First-principles data

Q: What does HSE06 with spin–orbit coupling give for negative charge carriers (e⁻) in ordered Cd₀.₂Zn₀.₈Se₀.₈S₀.₂ in Imm2?
A: The peak τ-scaled power factor σS²/τ at 300 K is 1.5 ×10¹⁰ W/(m K² s), the peak τ-scaled power factor σS²/τ at 600 K is 4.1 ×10¹⁰ W/(m K² s) and the peak τ-scaled power factor σS²/τ at 900 K is 7.4 ×10¹⁰ W/(m K² s).

Q: What does r2SCAN with spin–orbit coupling give for negative charge carriers (e⁻) in KPO₂F₂ (potassium difluorophosphate) in Pnma?
A: The peak τ-scaled power factor σS²/τ at 300 K is 3.2 ×10¹⁰ W/(m K² s), the peak τ-scaled power factor σS²/τ at 600 K is 8.8 ×10¹⁰ W/(m K² s) and the peak τ-scaled power factor σS²/τ at 900 K is 16 ×10¹⁰ W/(m K² s).

Task: estimate the HSE06 with spin–orbit coupling result for holes in Cu2HgSiTe3Se in Cm.
Answer: peak τ-scaled power factor σS²/τ at 300 K 5.7 ×10¹⁰ W/(m K² s), peak τ-scaled power factor σS²/τ at 600 K 22 ×10¹⁰ W/(m K² s) and peak τ-scaled power factor σS²/τ at 900 K 43 ×10¹⁰ W/(m K² s)

Task: estimate the HSE06 with spin–orbit coupling result for negative charge carriers (e⁻) in indium phosphide InP₅ in Pmc2₁.
Answer: peak τ-scaled power factor σS²/τ at 300 K 10 ×10¹⁰ W/(m K² s), peak τ-scaled power factor σS²/τ at 600 K 25 ×10¹⁰ W/(m K² s) and peak τ-scaled power factor σS²/τ at 900 K 38 ×10¹⁰ W/(m K² s)

Q: What does r2SCAN with spin–orbit coupling give for electrons in Ca2ZrTiO6 in P21/c?
A: The peak τ-scaled power factor σS²/τ at 300 K is 29 ×10¹⁰ W/(m K² s), the peak τ-scaled power factor σS²/τ at 600 K is 61 ×10¹⁰ W/(m K² s) and the peak τ-scaled power factor σS²/τ at 900 K is 82 ×10¹⁰ W/(m K² s).

Task: estimate the HSE06 with spin–orbit coupling result for negative charge carriers (e⁻) in SrNbO₂N (strontium niobium oxynitride) in Ima2.
Answer: highest power factor normalised by the relaxation time at 300 K with a Seebeck coefficient of magnitude no less than 100 microvolts per K 3.2 ×10¹⁰ W/(m K² s) and highest power factor normalised by the relaxation time at 600 K with a Seebeck coefficient of magnitude no less than 100 microvolts per K 16 ×10¹⁰ W/(m K² s)

Q: What does r2SCAN with spin–orbit coupling give for holes in Ca2MgBiSb in Cmc21 (remark: The undoped crystal's own electrons and holes change the coefficient by 10 μV/K or more up to 10¹⁹ per cm³ at 600 K and up to 10¹⁹ at 900 K, and the second set's often at heavier doping and lower temperature too. Those values hang on the gap, and on giving electrons and holes the same relaxation time. r2SCAN usually makes a gap too narrow. HSE06 gives these bands a gap of 0.35 eV)?
A: The highest power factor normalised by the relaxation time at 300 K with a Seebeck coefficient of magnitude no less than 100 microvolts per K is 2.0 ×10¹⁰ W/(m K² s) and the highest power factor normalised by the relaxation time at 600 K with a Seebeck coefficient of magnitude no less than 100 microvolts per K is 7.2 ×10¹⁰ W/(m K² s).

Task: estimate the r2SCAN with spin–orbit coupling result for p-type transport in silver magnesium indium selenide AgMg₂InSe₄ in Cm (remark: The undoped crystal's own electrons and holes change the coefficient by 10 μV/K or more up to 10¹⁸ per cm³ at 600 K and up to 10¹⁹ at 900 K, and the second set's often at heavier doping and lower temperature too. Those values, of which some even have their sign reversed, hang on the gap, and on giving electrons and holes the same relaxation time. r2SCAN usually makes a gap too narrow. HSE06 gives these bands a gap of 1.15 eV).
Answer: peak τ-scaled power factor σS²/τ at 300 K 13 ×10¹⁰ W/(m K² s), peak τ-scaled power factor σS²/τ at 600 K 22 ×10¹⁰ W/(m K² s) and peak τ-scaled power factor σS²/τ at 900 K 28 ×10¹⁰ W/(m K² s)